Computed values

La2TaRh3As4 (P-4m2, #115) by r²SCAN => ρλ along the worst axis 104 ×10⁻¹⁶ Ω m², current spin polarisation P 1 %
CrVW2O8 (Cmmm, #65) by r2SCAN+U => chromium 3d occupation number per atom 4.0, barycentre of the filled part of the Cr 3d band referenced to the valence band edge E_v -3.29 eV, vanadium 3d occupation number per atom 3.0, barycentre of the filled part of the V 3d band referenced to the valence band edge E_v -2.53 eV, tungsten 5d occupation number per atom 3.2, barycentre of the filled part of the W 5d band referenced to the valence band edge E_v -5.14 eV
CuAu-ordered GaAlN2 (P-4m2), +2.25% shear strain between [100] and [001] by PET-OMAD-S (machine-learned potential) => lowest ω_opt(Γ) (< 0 if imaginary) 243.7 cm⁻¹, isotropic average of the lattice thermal conductivity tensor at 300 K 125.8 W/m-K, in-plane (⊥ c) lattice thermal conductivity at 300 K 136.1 W/m-K, phonon thermal conductivity along the c-axis at 300 K 105.2 W/m-K, lattice thermal conductivity (κ_xx + κ_yy + κ_zz)/3 at 300 K with one isotope per element 134.2 W/m-K
Y2Pt3GaGe4 (P-4m2, #115) by r²SCAN => Fermi-level density of states 0.24 per eV per atom
RbCe2(PO4)3 (R-3c, #167) by r²SCAN => average Bader charge of Rb 0.91 e, average Bader charge of Ce 2.57 e, average Bader charge of P 3.89 e, average Bader charge of O -1.48 e
SrMg2In (P4/nmm, #129) by r²SCAN => L* value 87, CIELAB a* -6, b* coordinate in CIELAB colour space 2, C*_ab 6
Ca2Pt2Al (Immm, #71), uniaxial strain ∥ [001]: +0.75% by PET-OMat-S (machine-learned potential) => average volume per atom 22 Å³/atom
CsYO2 (R-3m, #166) by GGA-PBEsol => lowest ω_opt(Γ) (< 0 if imaginary) 54.63 cm⁻¹, mean electronic dielectric constant ε_∞ 4.161, isotropic average of the lattice thermal conductivity tensor at 300 K 5.846 W/m-K, in-plane (⊥ c) lattice thermal conductivity at 300 K 6.928 W/m-K, phonon thermal conductivity along the c-axis at 300 K 3.683 W/m-K, lattice thermal conductivity (κ_xx + κ_yy + κ_zz)/3 at 300 K with one isotope per element 5.847 W/m-K
La4Pd5Pt2 (P2/m, #10) by r²SCAN => formation energy from the elements -1.0 eV atom⁻¹
BaAu2Si2 (I4/mmm) by vdW-DF2 => bulk elastic modulus 58 GPa
MnScO3 (P63cm) by r²SCAN => maximum on-site magnetic moment 3.13 μ_B, J_s 0.29 T; vs observed: ordered moment = 4 μB (hexagonal YMnO3 type, for Mn, approximate, neutron diffraction)
SbNOF6 (P-1, #2) by HSE => calculated band gap E_g 5.3 eV
Sr3AlAs3 (Cmce, #64) by r2SCAN + spin-orbit coupling (remark: The undoped crystal's own electrons and holes change the coefficient by 10 μV/K or more up to 10¹⁸ per cm³ at 900 K, and the second set's often at heavier doping and lower temperature too. Those values hang on the gap, and on giving electrons and holes the same relaxation time. r2SCAN usually makes a gap too narrow. HSE06 gives these bands a gap of 1.52 eV) => intrinsic Seebeck coefficient along the a axis at 600 K -595 μV/K, intrinsic Seebeck coefficient along the a axis at 900 K -470 μV/K, thermoelectric power of the undoped crystal parallel to the b axis at 600 K -506 μV/K, thermoelectric power of the undoped crystal parallel to the b axis at 900 K -385 μV/K, intrinsic c-axis thermopower at 600 K -334 μV/K, intrinsic c-axis thermopower at 900 K -390 μV/K
chalcopyrite CuAlSe2 (I-42d, #122), uniaxial strain ∥ [110]: +0.75% by LC-ωPBE => calculated band gap E_g 7.2 eV; vs observed: unstrained CuAlSe2 (chalcopyrite, I-42d): band gap = 2.71 eV
CrUSe4 (P2/m, #10) by r2SCAN+rVV10 (remark: the magnetic order is undecided) => net magnetization 0.0 μ_B/atom
amorphous Fe66Co19P15 by r²SCAN (remark: a learned potential made the glass) => constant-volume specific heat (harmonic approximation, 100 K) 0.248 J/g·K, constant-volume specific heat (harmonic approximation, 150 K) 0.339 J/g·K, constant-volume specific heat (harmonic approximation, 200 K) 0.387 J/g·K, constant-volume specific heat (harmonic approximation, 250 K) 0.414 J/g·K, constant-volume specific heat (harmonic approximation, 300 K) 0.431 J/g·K, constant-volume specific heat (harmonic approximation, 400 K) 0.448 J/g·K
La8Si3Sb3 (C2, #5) by r2SCAN+rVV10 => N(E_F) with SOC 0.99 per eV per atom
Mg6Cu7 (R-3m) by r²SCAN => ρλ along the worst axis 13.0 ×10⁻¹⁶ Ω m²
Ca5MgTe6 (C2/m, #12), F(Te), crystallographic site 4i, (x, y, z) = (0.26, 0, 0.74) by HSE (remark: further charges may be stable) => (1+/1-) transition level above the valence band 2.16 eV, (1+/1-) transition level below the conduction band 0.21 eV
Ti2Fe4AlGa (Pmma, #51), Hf(Ti) (14-fold site), doped with 12.5% hafnium by r2SCAN+rVV10 (remark: doubtful) => DOS within ~0.4 eV of E_F 0.749 states/eV per atom, spin polarization ratio near the Fermi energy -31.64 %, cell spin magnetic moment 22.64 μ_B, maximum spin magnetic moment on a single atom 2.307 μ_B
LaCrSe3 (Pnma, #62) by r²SCAN => valence-band separation E_v1 − E_v2 within the VBM spin channel 0.08 eV
CsPrCdSe3 (Cmcm, #63) by r2SCAN+rVV10 => bulk elastic modulus 25 GPa
melt-quenched amorphous Al0.74La0.19Si0.07O1.535 by r²SCAN (remark: a learned potential made the glass) => static relative permittivity ε_r 12.090
C8H11Cl2NPtSe (P-1, #2) by r2SCAN+rVV10 => average Bader charge of N -1.05 e, average Bader charge of H 0.14 e, average Bader charge of Pt 0.46 e, average Bader charge of C -0.04 e, average Bader charge of Se 0.48 e, average Bader charge of Cl -0.57 e
B-Nb2O5 (C2/c, #15), N(O), Wyckoff position 8f (0.11, 0.45, 0.97), at the chemical potential limit most favorable to the defect by r2SCAN with HSE06 band edges => defect formation energy of the +3 charge state for E_F at the valence band edge -3.38 eV, defect formation energy of the +2 charge state for E_F at the valence band edge -1.50 eV, defect formation energy of the 0 charge state for E_F at the valence band edge 3.09 eV, defect formation energy of the -1 charge state for E_F at the valence band edge 4.90 eV
CaUGe2O7 (C2, #5) by r2SCAN+U => hole effective mass m_h* at 3° from [001] 11 mₑ, effective mass of holes in the b direction 46 mₑ
Ca7MgMn15BeP16 (P1, #1) by r²SCAN => average volume per atom 19 Å³/atom
Bi3SeS3 (P21/m) by HSE06 + spin-orbit coupling => thermoelectric power of the undoped crystal at 300 K with density-of-states scattering -2 μV/K, thermoelectric power of the undoped crystal at 600 K with density-of-states scattering 3 μV/K, thermoelectric power of the undoped crystal at 900 K with density-of-states scattering 9 μV/K
Na14Cd2O9 (P-3), N on O's site, site 6g at 0.04 0.69 0.66 by HSE => (1+/0) donor level above the valence band 0.77 eV, (1+/0) donor level below the conduction band 2.11 eV, (0/1-) acceptor level above the valence band 2.65 eV, (0/1-) acceptor level below the conduction band 0.24 eV
AgGeIrO6 (C2/c) by r²SCAN => Fermi-level density of states 0.11 per eV per atom
HfRhP (Pnma), +1.5% biaxial strain in the (001) plane by r²SCAN => DOS within ~0.4 eV of E_F 0.198 states/eV per atom, E_strain 7.733 meV/atom, half-trace of the in-plane stress tensor (compression negative) 5.407 GPa
Ca5Ga2Al (I4/mcm, #140) by r²SCAN => gallium 4s occupation number per atom 1.5, mean energy of the filled gallium 4s states measured from the Fermi level -5.92 eV, gallium 4p occupation number per atom 3.2, mean energy of the filled gallium 4p states measured from the Fermi level -1.38 eV, aluminum 3p occupation number per atom 3.6, mean energy of the filled aluminum 3p states measured from the Fermi level -0.91 eV